Simulation summary

Experiment gives TiO2 (rutile, P42/mnm) an electronic permittivity of 7.37 (weighted mean over directions). When cotunnite-type titanium dioxide in No. 62 is calculated with r2SCAN meta-GGA, the r2SCAN high-frequency relative permittivity is 8.66.
When BiCuMgS₃ (bismuth copper magnesium sulfide) in No. 11 is calculated with r2SCAN meta-GGA (remark: has imaginary modes), the lowest phonon frequency ω_min (imaginary shown as negative) is -26 cm^-1, the highest lattice vibrational frequency is 351 cm^-1 and the highest LO phonon frequency at Γ is 351 cm^-1.
We ran r2SCAN+rVV10 on Y₇P₃ (yttrium phosphide) in No. 186 and found that its (ρλ)_max (worst transport axis) is 66.6 ×10⁻¹⁶ Ω m² and its transport spin polarization P_t is -12 %.
When LiBeBO₃ in No. 2 (temperature: 300 K) is calculated with r2SCAN meta-GGA, the phononic part of the thermal conductivity is 21 W/(m·K), the isotopically pure lattice thermal conductivity is 21 W/(m·K), the lattice thermal conductivity κ_L for 100 nm grains is 12 W/(m·K), the phonon thermal diffusivity is 7.5 mm²/s, the constant-volume heat capacity is 2.76 MJ/(m³ K) and the anharmonic phonon linewidth as a percentage of phonon frequency (weighted by heat capacity) is 1.2.
When Fe₂CoGaN (iron cobalt gallium nitride) in No. 123 is calculated with r2SCAN meta-GGA, the plasma frequency is 3.25 eV, the v_F,rms is 2.78 ×10⁵ m/s, the product of resistivity and mean free path is 15.4 ×10⁻¹⁶ Ω m², the lowest plasma frequency ω_p is 2.77 eV, the largest principal plasma frequency is 3.47 eV and the ρ × λ (best axis) is 13.3 ×10⁻¹⁶ Ω m².
We ran r2SCAN meta-GGA on K₂CAsPO₇ in No. 11 and found that its ⟨q_Bader⟩(K) is 0.89 e, its ⟨q_Bader⟩(C) is 2.35 e, its ⟨q_Bader⟩(As) is 1.83 e, its ⟨q_Bader⟩(P) is 3.85 e and its ⟨q_Bader⟩(O) is -1.40 e.
We ran r2SCAN meta-GGA on SmNiSb₂ (samarium nickel antimonide) in No. 129 and found that its CIELAB lightness L* is 72, its a* (CIELAB colour) is 3, its CIELAB b* is -7 and its CIELAB chroma C* is 8.
We ran r2SCAN meta-GGA on Sc₂ZrRu₃ intermetallic in No. 65 and found that its formation energy from the elements is -0.7 eV/atom.
We ran HSE06 + spin-orbit coupling on holes in Ca₂TiO₄ (calcium titanium oxide) in No. 70 and found that its maximum power factor divided by relaxation time at room temperature is 17 ×10¹⁰ W/(m K² s), its maximum power factor divided by relaxation time at 600 K is 22 ×10¹⁰ W/(m K² s) and its maximum power factor divided by relaxation time at 900 K is 24 ×10¹⁰ W/(m K² s).
We ran HSE06 hybrid DFT on a magnesium-on-hafnium substitution next to an yttrium-on-hafnium substitution in monoclinic hafnium oxide in No. 14 (remark: shallow levels aren't counted) and found that its lowest stable q is -3 e.
When Fr₃TeSe in No. 174 is calculated with MS-PBEl, the calculated widest band gap in the vicinity of the Fermi level is 1.383 eV and the calculated HOMO-LUMO gap is 1.383 eV.
When Cu₂CdSiTeSe₃ in No. 8 is calculated with HSE06 hybrid DFT, the calculated band gap is 1.4 eV.
When Ag₅Au₆Sn intermetallic in No. 71 is calculated with r2SCAN meta-GGA, the distance between the nearest silver and gold atoms is 2.85 Å and the distance between the nearest gold and tin atoms is 2.92 Å.
We ran r2SCAN meta-GGA on Ti5V4C6 in P21/m and found that its crystallographic density D_x is 5.06 g/cc, its energy above the lowest-energy combination of other phases is 69 meV per atom, its cohesive energy is 6.60 eV/atom and its Fermi-level density of states is 0.43 per eV per atom.
In experiments on BaCrO4 (Pnma), the formation enthalpy is -342.2 kcal/mol (298 K). When BaCrO₄ (barium chromate) in No. 62 is calculated with optB86b-vdW, the formation energy from the elements is -2.6 eV/atom.
We ran r2SCAN+rVV10 on CuCdGaS₃ (copper cadmium gallium sulfide) in No. 8 and found that its modulus of rigidity is 27 GPa and its elastic modulus is 72 GPa.
When InAl₂As₂Sb in No. 8 (cell parameters taken from InAl₂P₂Sb) is calculated with HSE06 hybrid DFT, the calculated min. direct gap is 1.813 eV and the reciprocal of the direction-averaged inverse hole effective mass is 0.216 m_e.
We ran r2SCAN meta-GGA on YTaB₄ (yttrium tantalum boride) in No. 55 and found that its magnetic moment is 0.0 μB/atom.
We ran r2SCAN meta-GGA on Hf₅Ru₄Zn intermetallic in No. 123 and found that its principal EFG component V_zz at the Zn site is 3.37 ×10²¹ V/m², its Zn-site field-gradient asymmetry parameter is 0.00, its absolute value of the nuclear quadrupole coupling constant of zinc is 9.94 MHz and its highest nuclear quadrupole resonance frequency of zinc is 2.98 MHz.
In experiments on Tl3VS4 (I-43m), the band gap is 1.76 eV (cubic, photoconductivity). We ran DD-RSH-CAM with spin-orbit coupling on Tl₃VS₄ (thallium vanadium sulfide) in No. 217 (cell and ions relaxed in r2SCAN+rVV10) and found that its calculated smallest direct gap is 2.97 eV.
We ran r2SCAN+rVV10 with HSE06 band edges on an iodine-on-selenium substitution in CsGaSe₃ (cesium gallium selenide) in No. 14 (reduced coordinates (0.5, 0.67, 0.69), position 4e) (remark: further charges may be stable) and found that its transition level (+1/−1) above E_v is 1.23 eV and its transition level (+1/−1) below E_c is 1.50 eV.
We ran r2SCAN meta-GGA on TiMo4Co in C2/m and found that its crystallographic density D_x is 9.042 g/cc, its average nearest-neighbor distance is 2.645 Å, its unit-cell edge length a is 9.629 Å, its lattice parameter b is 3.148 Å, its cell length c is 6.228 Å and its angle β between the conventional lattice vectors a and c is 107.4 °.
We ran r2SCAN meta-GGA on CsNbV₂O₈ (cesium niobium vanadium oxide) in No. 11 and found that its Cs 5p PDOS per atom integrated over occupied states is 6.0, its occupied Cs 5p band center relative to the valence band maximum is -5.64 eV, its Nb 4d PDOS per atom integrated over occupied states is 2.4, its occupied Nb 4d band center relative to the valence band maximum is -3.59 eV, its V 3d PDOS per atom integrated over occupied states is 2.9 and its occupied V 3d band center relative to the valence band maximum is -2.88 eV.
When Na2ZnGeS4 in I-4 is calculated with r2SCAN+rVV10, the elongation ratio of the Wulff shape is 1.07, the degree of flatness of the equilibrium particle shape is 1, the formation energy at a particle size of 5 nm is -0.887 eV/atom and the contribution of {001} to the surface area of the equilibrium crystal shape (ECS) is 2.6 %.